## monoclinic NH4ZrF5·H2O (No. 14)
r²SCAN+rVV10 results
mean Bader basin volume (N): 15.6 Å³
mean Bader basin volume (H): 2.2 Å³
mean Bader basin volume (Zr): 9.2 Å³
mean Bader basin volume (O): 15.7 Å³
mean Bader basin volume (F): 14.5 Å³